Calculated properties

With r2SCAN+rVV10, we obtain for CsMg$_{4}$BiSb$_{2}$ (space group P4/mmm) a formation energy of -0.57 eV/atom. Calculations on K2Ca(CO3)2 (space group R-3m) with DFT-r2SCAN yield an isotropic shear modulus of 24.0 GPa, an isotropic Young's modulus of 62.6 GPa, an isotropic Poisson's ratio of 0.304, an elastic constant C11 of 129 GPa, an elastic constant C12 of 41.2 GPa and an elastic constant C13 of 32.6 GPa. With DFT (LDA), we obtain for MoCd4 (space group Im-3m) a volume of 24.4 Å³/atom. With revM11, we obtain for Au$_{2}$HgSiSSe$_{3}$ (space group Cm) a calculated band gap of 5.76 eV. Calculations on Cs$_{2}$MnF$_{5}$ (space group P4/mmm) with r2SCAN+U yield a vibrational free energy (50 K) of 39 meV/atom, a vibrational free energy (100 K) of 34 meV/atom, a vibrational free energy (200 K) of 13 meV/atom, a vibrational free energy (298 K) of -17 meV/atom, a vibrational free energy (600 K) of -150 meV/atom and a vibrational free energy (1000 K) of -385 meV/atom. With WC, we obtain for S substituting for O (4-fold site) in MgCuVO4 (space group Cmcm) (1 in 16) (remark: doubtful: it includes the strain energy of another functional's geometry) a substitution energy of 3.09 eV. With r2SCAN+U, we obtain for Ca2AlMoO5 (space group Cc) a magnetic moment of 0.00 μB/atom. With r2SCAN+rVV10, we obtain for Tl$_{5}$AuBr$_{8}$ (space group I-4) a formation energy of -0.71 eV/atom. With DFT-r2SCAN, we obtain for Ba$_{3}$PtO$_{5}$ (space group P4/mbm) an electrons per atom (filled shells, Ba 5p) of 5.9, a band centre from the Fermi level (filled shells, Ba 5p) of -11.56 eV, an electrons per atom (filled shells, Pt 5d) of 7.7, a band centre from the Fermi level (filled shells, Pt 5d) of -4.12 eV, an electrons per atom (filled shells, O 2p) of 5.1 and a band centre from the Fermi level (filled shells, O 2p) of -2.48 eV. Calculations on mobile holes (h⁺) in Rb$_{2}$PO$_{3}$F (space group Pnma) with HSE06 with spin–orbit coupling (remark: The holes are so heavy that they may hop rather than move in bands, which the calculation assumes) yield a Seebeck coefficient at 300 K (doping 1e+18 per cm³) of 716 μV/K, a Seebeck coefficient at 300 K (doping 1e+19 per cm³) of 518 μV/K, a Seebeck coefficient at 300 K (doping 1e+20 per cm³) of 320 μV/K and a Seebeck coefficient at 300 K (doping 1e+21 per cm³) of 129 μV/K. With DFT-r2SCAN, we obtain for PtAu$_{2}$ (space group R-3m) a calculated band gap with spin-orbit coupling of 0.00 eV. With MACE-MPA-0 (machine-learned potential), we obtain for NbCr2C2 (space group R-3m) a lowest optical phonon at the zone centre (negative if imaginary) of 167.0 cm⁻¹. With DFT-r2SCAN, we obtain for Y$_{3}$HfP$_{4}$ (space group Cmmm) a mean interband ε2 from 800 to 2500 nm of 2.7. With r2SCAN+rVV10, we obtain for PtAg$_{3}$ (space group Pm-3m) (sheared by +2.4% between the [001] and [110] axes) a density of states within about 0.2 eV of the Fermi level of 0.252 states/eV per atom, a mean Fermi velocity of 9.533 10⁵ m/s, an energy relative to the unstrained cell of 1.567 meV/atom and a shear stress of 1.384 GPa. Calculations on HfSeS (space group P3m1) (300 K) with r2SCAN+rVV10 yield a frequency below which heat is carried (50%) of 42 cm-1 and a frequency below which heat is carried (90%) of 104 cm-1. With DFT-r2SCAN, we obtain for ThGeTe (space group I4/mmm) a magnetic moment of 0.00 μB/atom. With an optimally tuned hybrid (PBE-based, with a spin-orbit correction), we obtain for Cu$_{2}$ZnGeSe$_{2}$S$_{2}$ (space group Pmn2$_{1}$) a calculated excess of the least direct gap over the band gap, by the optimally tuned hybrid of 0.00 eV. Calculations on Ba$_{2}$Rh$_{4}$BiSb$_{3}$ (space group P-4m2) with DFT-r2SCAN yield a calculated band gap of 0.00 eV. Calculations on SrPb$_{5}$Se$_{6}$ (space group C2/m) with DFT-r2SCAN yield a hole mass (harmonic mean over directions) of 0.329 m_e. With DFT-r2SCAN, we obtain for YSc$_{3}$Mg$_{3}$ (space group P6$_{3}$/m) a field gradient Vzz (Mg) of 0.29 ×10²¹ V/m², a field gradient's asymmetry (Mg) of 0.62, a quadrupole coupling size (Mg) of 1.42 MHz and a highest NQR line (Mg) of 0.400 MHz. With DFT-r2SCAN, we obtain for antiperovskite NTi3Tl a plasma frequency of 1.13 eV, a rms Fermi velocity of 1.54 ×10⁵ m/s and a resistivity times mean free path of 66.1 ×10⁻¹⁶ Ω m². Calculations on Bi$_{4}$O$_{4}$Se$_{3}$ (space group Amm2) with HSE06+D3 yield a calculated least direct gap of 1.73 eV, a calculated band gap with spin-orbit coupling of 0.86 eV, a density of 9.10 g/cm³ and an energy above competing phases of 58 meV/atom. With DFT (LDA), we obtain for Cd$_{2}$ZnS$_{3}$ (space group Imm2) a volume of 22.3 Å³/atom. With DFT-r2SCAN, we obtain for SrRuPF (space group P4/nmm) a formation energy of -2.27 eV/atom.